Calculated properties

Task: estimate the r2SCAN meta-GGA result for SrMgHgF6 (#163).
Answer: unit cell volume 277.7 Å³ and number of atoms in the cell 18

Task: estimate the optB86b-vdW result for PdIn4 (#125).
Answer: volume of the conventional unit cell 237.0 Å³, number of atoms in the cell 10 and volume per atom 23.70 Å³

Q: What does HSE06+D3(BJ) give for TiZrSnS6 (#8)?
A: The unit cell volume (18 atoms) is 371.1 Å³.

Task: estimate the r2SCAN meta-GGA result for NdYFe2B2 (P4mm).
Answer: conventional cell volume (6 atoms) 99.90 Å³